Simulation summary

Within r2SCAN, monoclinic Rb₂NaVO₄ in #11 is found to have an average volume per atom of 18 A^3/atom.